Computed values

rhombohedral BaSr2Au2 (space group R-3, no. 148) was studied in DFT-r2SCAN, where its volume of the conventional unit cell (hexagonal axes, 45 atoms) equals 1567 Å³.
monoclinic Na3Fe2SbO6 (space group C2/m, no. 12) was studied in r²SCAN+U, where its volume of the conventional unit cell (24 atoms) equals 273.4 Å³.
orthorhombic TiCu2Ni3 (space group Imm2, no. 44) was studied in SevenNet-l3i5 (machine-learned potential), where its volume of the conventional unit cell equals 146.4 Å³ and its number of atoms in the cell equals 12.
Within r²SCAN+D3(BJ)-ATM, monoclinic CuCd2InSe4 (space group Cm, no. 8) is found to have a volume of the conventional unit cell (Z = 2) of 421.1 Å³.